Computed values

[HSE06+D3] C10H8As3O6Ta (C2, monoclinic): volume of the conventional unit cell (56 atoms) = 782.2 Å³
[rev-vdW-DF2] NbMo2Se4Te2 (P3m1): volume of the conventional unit cell = 208.1 Å³, number of formula units Z = 1
[PBE] Pb2GeS2Se (P3m1, trigonal): volume of the conventional unit cell = 155.4 Å³, number of formula units Z = 1, volume per atom = 25.90 Å³
[LDA] face-centered cubic Pd: volume of the conventional unit cell = 56.57 Å³, number of atoms in the cell = 4
[r2SCAN+D3(BJ)] CH8N4O4S (P-1, triclinic): volume of the conventional unit cell = 308.4 Å³, number of formula units Z = 2, volume per atom = 8.565 Å³
[r2SCAN+U] MnGaPaO5 (C2/c, monoclinic): volume of the conventional unit cell = 378.2 Å³, number of atoms in the cell = 32, volume per atom = 11.82 Å³
[MACE-MPA-0+D3(BJ) (machine-learned potential)] HfTiO4 (Pmmm): volume of the conventional unit cell (12 atoms) = 138.7 Å³
[r2SCAN] MnN4 (I41/amd, tetragonal): volume of the conventional unit cell (20 atoms) = 285.4 Å³
[MACE-MPA-0 (machine-learned potential)] MnP-type PdSi (Pnma, orthorhombic): volume of the conventional unit cell = 117.7 Å³, number of formula units Z = 4, volume per atom = 14.71 Å³
[SevenNet-0 (machine-learned potential)] AlAsO4 (Cmmm): volume of the conventional unit cell (Z = 2) = 111.4 Å³
[MACE-MPA-0 (machine-learned potential)] HfVO4 (I-4m2): volume of the conventional unit cell = 154.1 Å³, number of atoms in the cell = 12
[r2SCAN] La2YBiO4Te2 (Amm2, orthorhombic): volume of the conventional unit cell = 421.3 Å³, number of formula units Z = 2
[r2SCAN] ordered SrIn0.5Ga0.5 (P4/mmm, tetragonal): volume of the conventional unit cell (4 atoms) = 126.0 Å³
[r2SCAN] Ba3Ag4Cd4 (Immm): volume of the conventional unit cell = 649.2 Å³, number of formula units Z = 2, volume per atom = 29.51 Å³
[MS2] cubic perovskite CaSnO3: volume of the conventional unit cell = 65.18 Å³, number of formula units Z = 1, volume per atom = 13.04 Å³
[r2SCAN] SrMoC (Cmm2): volume of the conventional unit cell = 1819 Å³, number of atoms in the cell = 72
[PET-OMAD-S (machine-learned potential)] YAl2N3 (P-3m1, trigonal): volume of the conventional unit cell (Z = 1) = 61.48 Å³
[r2SCAN] LaCuGa3 (I4mm, tetragonal): volume of the conventional unit cell = 190.6 Å³, number of formula units Z = 2
[r2SCAN+rVV10] C20H16Br2 (P-1, triclinic): volume of the conventional unit cell = 385.7 Å³, number of formula units Z = 1, volume per atom = 10.15 Å³
[CHGNet 0.3.0 (machine-learned potential)] B4 MgS: volume of the conventional unit cell = 92.57 Å³, number of atoms in the cell = 4
[r2SCAN] RuOs2 (Cmcm, orthorhombic): volume of the conventional unit cell = 166.1 Å³, number of formula units Z = 4
[r2SCAN+rVV10] G-phase Hf6Co7Al16: volume of the conventional unit cell = 1684 Å³, number of atoms in the cell = 116
[r2SCAN+rVV10] Ge5C7 (P3m1, trigonal): volume of the conventional unit cell (12 atoms) = 136.1 Å³
[optB88-vdW] LiZn2AlO4 (I-42m, tetragonal): volume of the conventional unit cell = 181.0 Å³, number of atoms in the cell = 16
[r2SCAN] YPd6Hg5 (Cmmm, orthorhombic): volume of the conventional unit cell = 430.8 Å³, number of formula units Z = 2
[PW91] clausthalite (PbSe): volume of the conventional unit cell = 238.8 Å³, number of atoms in the cell = 8, volume per atom = 29.85 Å³
[PET-OMat-S (machine-learned potential)] Nb2Mo4IrPt (Pmmm, orthorhombic): volume of the conventional unit cell (Z = 1) = 129.5 Å³
[PET-MAD-S 1.6 (machine-learned potential)] Ta2N (I41/amd, tetragonal): volume of the conventional unit cell = 160.3 Å³, number of atoms in the cell = 12, volume per atom = 13.36 Å³
[r2SCAN+U+rVV10] K3TlMn2Cl9 (P-3m1): volume of the conventional unit cell (15 atoms) = 410.9 Å³, volume per atom = 27.39 Å³
[r2SCAN-L] Sr2SSe (R3m): volume of the conventional unit cell (hexagonal axes) = 349.6 Å³, number of atoms in the cell = 12, volume per atom = 29.14 Å³
[Stillinger-Weber (force field)] Cd3ZnSe4 (P3m1): volume of the conventional unit cell = 210.6 Å³, number of atoms in the cell = 8
[r2SCAN] Y3NiTe (C2/m, monoclinic): volume of the conventional unit cell = 522.6 Å³, number of atoms in the cell = 20